SevenNet-0 (machine-learned potential) run on ScAsO₃ in R3m finished: cell volume V (hexagonal axes) = 224.1 Å³, number of atoms in the cell = 15, volume per atom = 14.94 Å³
r2SCAN meta-GGA run on Ta₂MoPt in P4/mmm finished: unit cell volume (Z = 1) = 66.58 Å³
DFT (PBEsol) run on La₂PtAl₃ in R3̄m finished: volume of the conventional unit cell (hexagonal axes) = 370.3 Å³, number of atoms in the cell = 18
r2SCAN meta-GGA run on Ho₄Ir₇Ge₆ in Im3̄m finished: volume of the unit cell = 577.3 Å³, number of atoms in the cell = 34, volume per atom = 16.98 Å³
r2SCAN meta-GGA run on MgZn2S3 in P3m1 finished: conventional cell volume (Z = 2) = 247.0 Å³
r2SCAN meta-GGA run on BaYB₂O₆ in R3̄ finished: cell volume (hexagonal axes) = 430.5 Å³, number of formula units Z = 3, volume per atom = 14.35 Å³
DFT (PBEsol) run on fluorite-type LaH₂ in Fm3̄m finished: conventional cell volume = 175.2 Å³, number of atoms in the cell = 12
r2SCAN meta-GGA run on RbBa₂Ta₃O₁₀ in P4/mmm finished: cell volume V = 246.1 Å³, number of atoms in the cell = 16
r2SCAN meta-GGA run on Cs2KSnOF5 in I4mm finished: unit cell volume (20 atoms) = 392.5 Å³
r2SCAN meta-GGA run on Sc₄AsS₃ in I4/mmm finished: unit cell volume = 294.7 Å³, number of formula units Z = 2
r2SCAN meta-GGA run on L12 Pd₃Au in Pm3̄m finished: unit cell volume = 62.28 Å³, number of formula units Z = 1
DFT (PBEsol) run on Pr₂Te₄O₁₁ in C2/c finished: volume of the unit cell (Z = 4) = 1039 Å³
r²SCAN+rVV10 run on CsNaAl₂Te₂S₂ in C2/c finished: unit cell volume = 2074 Å³, number of formula units Z = 8
DFT (PBEsol) run on RuRhNiIr in Cmm2 finished: volume of the conventional unit cell = 106.5 Å³, number of atoms in the cell = 8
HSE06 hybrid DFT run on Cs₂AuBr₇ in I4/mmm finished: cell volume V = 792.9 Å³, number of formula units Z = 2
DFT (PBE) run on RbB3O5 in Fdd2 finished: cell volume V = 1028 Å³, number of atoms in the cell = 72
HSE06 hybrid DFT run on TcPd₂PtO₆ in Cmmm finished: volume of the conventional unit cell (20 atoms) = 220.6 Å³, volume per atom = 11.03 Å³
AM05 run on Be in P6₃/mmc finished: conventional cell volume = 15.57 Å³, number of atoms in the cell = 2, volume per atom = 7.785 Å³
BLYP run on CsLiCuAgBr4 in C2 finished: volume of the conventional unit cell = 557.4 Å³, number of atoms in the cell = 16, volume per atom = 34.84 Å³
HSE06 hybrid DFT run on Nb2Co3Ir3 in Fmmm finished: conventional cell volume (Z = 4) = 424.3 Å³
r2SCAN meta-GGA run on SrMg₂Zn₂In₂ in R3̄m finished: unit cell volume (hexagonal axes) = 508.0 Å³, number of atoms in the cell = 21
r²SCAN+rVV10 run on Cs₂NbSCl₅ in I4mm finished: cell volume = 534.6 Å³, number of formula units Z = 2
GFN1-xTB (tight binding) run on InGa₄P₄Sb in Cm finished: cell volume V = 478.8 Å³, number of formula units Z = 2
r²SCAN+D4 run on Hg4O2BrF in Pc finished: unit cell volume = 327.0 Å³, number of formula units Z = 2
r2SCAN meta-GGA run on Li₃SbSe₃ in R3c finished: unit cell volume (hexagonal axes, Z = 6) = 966.0 Å³
r²SCAN+SOC run on rock-salt AlN finished: unit cell volume = 65.63 Å³, number of formula units Z = 4
SevenNet-0 (machine-learned potential) run on SrCdDySbO₆ in F4̄3m finished: unit cell volume (Z = 4) = 582.6 Å³
r²SCAN+SOC run on IrAgCu₂ in P4/mmm finished: unit cell volume (Z = 1) = 54.66 Å³
r²SCAN+rVV10 run on MgPt₃O₆ in Cmmm finished: volume of the conventional unit cell = 222.0 Å³, number of atoms in the cell = 20
PET-MAD-S 1.6 (machine-learned potential) run on Al₂S₃ in C2/m finished: unit cell volume (Z = 4) = 359.5 Å³
DFT (PBEsol) run on K2NiF4-type Ca₂SiO₄ finished: unit cell volume (Z = 2) = 147.8 Å³
GFN1-xTB (tight binding) run on Ga₄PAs₂Sb in P1 finished: unit cell volume (8 atoms) = 198.1 Å³